rhombohedral GaRu₂Mn [#166] by N12 -> cell volume (hexagonal axes, 12 atoms) 155.6 Å³, volume per atom 12.96 Å³
rhombohedral Zn₃CaS₂Se₂ [#160] by DFT-PBEsol -> unit cell volume (hexagonal axes) 553.0 Å³, number of atoms in the cell 24
tetragonal PdMgSrGe₂ [#119] by r2SCAN+rVV10 -> unit cell volume (Z = 2) 205.4 Å³
orthorhombic TaCu₃Se₂S₂ [#35] by PET-OMat-S+D3(BJ) (machine-learned potential) -> cell volume V 329.1 Å³, number of formula units Z 2
cubic Ga₃In₂Cu₃P₂S₆ [#217] by r2SCAN+rVV10 -> volume of the unit cell 1287 Å³, number of formula units Z 4, volume per atom 20.11 Å³
triclinic Mo₂NpK₃O₁₀ [#2] by DFT-r2SCAN -> unit-cell volume (32 atoms) 565.1 Å³, volume per atom 17.66 Å³
chalcopyrite zinc germanium arsenide by DFT-HSE06 -> cell volume 364.3 Å³, number of atoms in the cell 16, volume per atom 22.77 Å³
LiRuWO6 [P-421m] by r2SCAN+U -> cell volume 194.4 Å³, number of formula units Z 2
orthorhombic Y211 [#62] by r2SCAN+D3 -> unit cell volume (Z = 4) 487.1 Å³
InAuO [P4/mmm] by DFT-PBE -> volume of the conventional unit cell (Z = 1) 54.84 Å³, volume per atom 18.28 Å³
NaLiBe2N2 [I4/mcm] by r2SCAN+rVV10 -> unit cell volume (24 atoms) 231.1 Å³
cubic cobalt [#225] by RPBE -> volume of the unit cell (4 atoms) 44.90 Å³
orthorhombic Lu₂PbO₄ [#62] by DFT-r2SCAN -> unit cell volume (28 atoms) 401.2 Å³, volume per atom 14.33 Å³
Cu2ZnGeSe4 [I-4] by optB86b-vdW -> unit-cell volume 353.8 Å³, number of formula units Z 2
hexagonal W₂CSi [#187] by DFT-r2SCAN -> cell volume 50.19 Å³, number of formula units Z 1, volume per atom 12.55 Å³
LuAuIn [P-62m] by DFT-PBEsol -> unit cell volume 191.0 Å³, number of formula units Z 3
tetragonal Au₂Hf [#139] by DFT-PBEsol -> unit-cell volume 107.2 Å³, number of atoms in the cell 6
rhombohedral Zn₄BeTe₅ [#160] by PET-OMAD-S (machine-learned potential) -> volume of the unit cell (hexagonal axes) 805.2 Å³, number of formula units Z 3
rock-salt NaCl [Fm-3m] by DFT-PBEsol -> unit cell volume 175.0 Å³, number of formula units Z 4
cubic yttrium platinum bismuthide [#216] by PET-OMAD-S (machine-learned potential) -> cell volume (12 atoms) 293.6 Å³
rhombohedral NiBa₂Ge [#160] by PET-OMat-S (machine-learned potential) -> volume of the conventional unit cell (hexagonal axes) 447.4 Å³, number of formula units Z 3
orthorhombic Ir₄LaCaAsP₃ [#44] by PET-OMat-S (machine-learned potential) -> cell volume V 724.4 Å³, number of atoms in the cell 40, volume per atom 18.11 Å³
monoclinic Nb₂TaN₃ [#8] by DFT-PBE -> volume of the unit cell 131.2 Å³, number of atoms in the cell 12, volume per atom 10.94 Å³
tetragonal InRh₄Y₂Ge₃ [#115] by DFT-r2SCAN -> conventional cell volume 182.2 Å³, number of formula units Z 1